Calculated properties

| formula | symmetry | system | method | result |
|---|---|---|---|---|
| calcium nickel nitride | P4/mmm, No. 123 | - | revTPSS | density of states within about 0.2 eV of the Fermi energy 0.496 states/eV per atom; average Fermi velocity 4.589 10⁵ m/s |
| hafnium indium carbide MAX phase | - | under 16 GPa pressure | r2SCAN | density of states within about 0.2 eV of the Fermi energy 0.227 states/eV per atom |
| Bi₂Rh₂Sr(010) | P2₁/m, No. 11 | 9.5-Å-thick slab | PBEsol | density of states within about 0.2 eV of the Fermi energy 0.739 states/eV per atom |
| Pd₇Co | Fm-3m, No. 225 | lattice fixed to that of CoFe₇ | TM | density of states within about 0.2 eV of the Fermi energy 1.120 states/eV per atom; spin polarization near E_F -31.46 %; max. atomic spin moment m_s 2.038 μ_B |
| BiSnGa | I4mm, No. 107 | biaxially strained by -1% in the (100) plane | rev-vdW-DF2 | density of states within about 0.2 eV of the Fermi energy 0.522 states/eV per atom; average Fermi velocity 10.54 10⁵ m/s |
| TiZn2Ge | P4/mmm | - | LDA (VWN) | density of states within about 0.2 eV of the Fermi energy 0.349 states/eV per atom; average Fermi velocity 5.892 10⁵ m/s |
| SrCrPO2 | P4/mmm | at 4 GPa | LDA | density of states within about 0.2 eV of the Fermi energy 0.601 states/eV per atom |
| In2GaS | Cmcm | -2% biaxial strain in the (010) plane | PBEsol | density of states within about 0.2 eV of the Fermi energy 0.362 states/eV per atom; average in-plane stress (σ_xx + σ_yy)/2 (tensile > 0) -1.706 GPa |